DFT results

GGA-PBEsol gives NbW in No. 65 (under 2.5 GPa) an electron-phonon mass enhancement parameter λ of 0.269 and an average distance an electron travels between collisions at room temperature of 16.79 nm.

r²SCAN+rVV10 gives the orthorhombic HfGe₂ (010)/cubic CoAl (100) interface a separation work of 4.81 J m-2, a minimum interfacial distance of 2.28 Å and a CPD of -0.47 eV.

r²SCAN+rVV10 shifted to the HSE06 gap gives Ag3VSe3S in R3m a calculated offset of the absorption onset above the band gap of 0.49 eV, a direct absorption edge (α = 10 μm⁻¹) of 2.28 eV, a direct contribution to the absorption coefficient at 589 nm of 3.3 per μm and a theoretical maximum power conversion efficiency of a 0.5 μm thick solar cell from direct absorption of 16.1 %.

OFR2 predicts that PdIn₃Bi₃ in No. 107 (remark: doubtful) has a DOS within ~0.2 eV of EF of 0.473 states/eV per atom.